Crystal  Symmetry  Method  Remark  Result
orthorhombic RbKAuBi  Ama2  HSE06  without LO-TO splitting  highest-frequency Γ mode without LO–TO splitting 149 1/cm
monoclinic KTlS  P2_1/m  HSE06  -  theoretical direct gap E_g^dir 2.41 eV; theoretical energy gap including spin-orbit interaction 2.10 eV
tetragonal ZrPbO4  I-4m2  LDA  -  theoretical energy band gap 1.71 eV
FeNi2Rh  I-4m2  r2SCAN  -  imaginary dielectric function ε_2 (interband only) at 3 eV 16; imaginary dielectric function ε_2 (interband only) at 5 eV 6.0